a-B2Sr2O5 on a 4H-SiC substrate; r²SCAN with hybrid band edges (remark: a learned potential made the glass; this method failed a lab check: barrier for electrons); CBO (B2Sr2O5 − 4H-SiC): 0.735 eV
monolayer MoSSe (S side down) in contact with ZrSiS; r²SCAN+rVV10 with HSE06 band edges (remark: this method failed a lab check: a barrier's change between two contacts, against spectra); Schottky barrier to the conduction band: 0.56 eV; Schottky barrier to the valence band: 1.388 eV
interface between Mo2N and β-Ga2O3(100); r²SCAN with HSE06 band edges (remark: this method failed its lab check); Schottky barrier to the conduction band: 0.02 eV; Schottky barrier to the valence band: 4.16 eV
P63mc MoN(10-10) on F-43m NbFeSb(100); r²SCAN+rVV10 with HSE06 band edges (remark: this method failed a lab check: a barrier's change between two metals on one substrate); Schottky barrier to the conduction band: 0.72 eV; Schottky barrier to the valence band: 0.53 eV
P63/mmc Co(10-11)/P2/c NiWO4(010) interface; r²SCAN+rVV10 with HSE06 band edges (remark: this method failed a lab check: a barrier's change between two metals on one substrate); Schottky barrier to the conduction band: 0.84 eV; Schottky barrier to the valence band: 3.05 eV
interface between WGe2 and InGaAs2(110); r²SCAN with HSE06 band edges (remark: this method failed a lab check: a barrier's change between two contacts on one III–V crystal; this method failed a lab check: a barrier's change between two nitrides or other such compounds on Si or Ge); Schottky barrier to the conduction band: -0.0891 eV; Schottky barrier to the valence band: 0.608 eV
Ru(0001)–YF3(001) interface; r²SCAN+rVV10 with HSE06 band edges; Schottky barrier to the conduction band: 4.21 eV
P-6m2 TaN(10-10)/Pc Ag2ZnSiO4(010) interface; r²SCAN+rVV10 with HSE06 band edges (remark: this method failed a lab check: a barrier's change between two metals on one substrate); Schottky barrier to the conduction band: 0.05 eV; Schottky barrier to the valence band: 2.13 eV
P6/mmm ZrB2(10-11) on Cmcm CaSO4(001); r²SCAN+rVV10 with HSE06 band edges (remark: this method failed a lab check: a barrier's change between two metals on one substrate); Schottky barrier to the conduction band: 3.30 eV; Schottky barrier to the valence band: 4.91 eV
Fm-3m ThN(100)/Pnma P2O5(100) interface; r²SCAN+rVV10 with HSE06 band edges (remark: this method failed a lab check: a barrier's change between two metals on one substrate); Schottky barrier to the conduction band: 2.03 eV; Schottky barrier to the valence band: 5.58 eV
interface between TiGe2 and CdS(0001); r²SCAN with HSE06 band edges (remark: this method failed a lab check: a barrier's change between two contacts on one III–V crystal; this method failed a lab check: a barrier's change between two nitrides or other such compounds on Si or Ge); Schottky barrier to the conduction band: -0.113 eV; Schottky barrier to the valence band: 2.28 eV
Fm-3m Pt(111)/Fm-3m CeO2(111) interface, coincidence cell 3; r²SCAN+rVV10 with HSE06 band edges (remark: this method failed a lab check: a barrier's change between two metals on one substrate); Schottky barrier to the conduction band: 0.778 eV; Schottky barrier to the valence band: 2.70 eV
I41md NbAs(101)/F-43m CdSe(110) interface; r²SCAN+rVV10 with HSE06 band edges (remark: this method failed a lab check: a barrier's change between two metals on one substrate); Schottky barrier to the conduction band: -0.14 eV; Schottky barrier to the valence band: 1.53 eV
Fm-3m ThP(100)/R-3c AlF3(11-20) interface; r²SCAN+rVV10 with HSE06 band edges (remark: this method failed a lab check: a barrier's change between two metals on one substrate); Schottky barrier to the conduction band: 1.91 eV; Schottky barrier to the valence band: 8.84 eV
interface between Ir and AlGaN2(0001); r²SCAN with HSE06 band edges (remark: this method failed its lab check); Schottky barrier to the conduction band: 2.70 eV; Schottky barrier to the valence band: 1.48 eV
interface between Ta2Si and Si(111); r²SCAN with HSE06 band edges (remark: this method failed its lab check); Schottky barrier to the conduction band: 0.52 eV; Schottky barrier to the valence band: 0.60 eV
Ni(001)–LaScO3(001) interface; r²SCAN+rVV10 with HSE06 band edges; Schottky barrier to the conduction band: 2.28 eV
P-3m1 Ta2C(0001)/Fm-3m Be2C(111) interface; r²SCAN+rVV10 with HSE06 band edges (remark: this method failed a lab check: a barrier's change between two metals on one substrate); Schottky barrier to the conduction band: 1.23 eV; Schottky barrier to the valence band: 0.679 eV
interface of CoSi2(001) on Si(001), sevenfold; DFT-HSE06 (remark: an idealized interface; the same calculation in r2SCAN failed its lab check); Schottky barrier height for electrons: 0.68 eV; p-type Schottky barrier height: 0.47 eV
P63/mcm Hf5Ge3(10-10)/R-3c LaAlO3(10-14) interface; r²SCAN+rVV10 with HSE06 band edges (remark: this method failed a lab check: a barrier's change between two metals on one substrate); Schottky barrier to the conduction band: 1.10 eV; Schottky barrier to the valence band: 4.14 eV
Fm-3m ZrB12(100)/Pca21 ZrO2(100) interface; r²SCAN+rVV10 with HSE06 band edges (remark: this method failed a lab check: a barrier's change between two metals on one substrate); Schottky barrier to the conduction band: 1.74 eV; Schottky barrier to the valence band: 3.77 eV
interface between VPt3 and Ga2AsP(110); r²SCAN with HSE06 band edges (remark: this method failed its lab check); Schottky barrier to the conduction band: 1.06 eV; Schottky barrier to the valence band: 0.75 eV
interface between YIn3 and Si(110); r²SCAN with HSE06 band edges (remark: this method failed its lab check); Schottky barrier to the conduction band: 0.52 eV; Schottky barrier to the valence band: 0.60 eV
I4/mmm HfH2(101)/R-3m MgB9N(10-11) interface; r²SCAN+rVV10 with HSE06 band edges (remark: this method failed a lab check: a barrier's change between two metals on one substrate); Schottky barrier to the conduction band: 0.81 eV; Schottky barrier to the valence band: 1.54 eV